We ran hybrid DFT (HSE06) on the (10-11) face of rhodochrosite (MnCO3) (space group R-3c) (a half layer of MnO2 termination above CO, from the bulk band edges) and found that its surface electron affinity is 1.32 eV.

When Ba3In2MoO9 (barium indium molybdenum oxide) (space group Immm) is calculated with DFT (r2SCAN), the mean net atomic charge of Ba from Bader analysis is 1.60 e, the mean net atomic charge of In from Bader analysis is 1.97 e, the mean net atomic charge of Mo from Bader analysis is 2.86 e and the mean net atomic charge of O from Bader analysis is -1.29 e.